First-principles data

Q: What does PBEsol with the coupling to phonons give for Pd5BH4 (space group C2/m)?
A: The Sommerfeld coefficient γ is 7.61 mJ/(mol K²).

Task: estimate the PBEsol with the coupling to phonons result for Mo2GaC MAX phase.
Answer: Sommerfeld coefficient γ 9.00 mJ/(mol K²)

Task: estimate the PBEsol with the coupling to phonons result for V2RuN (space group P6_3/mmc).
Answer: Sommerfeld coefficient γ 7.89 mJ/(mol K²)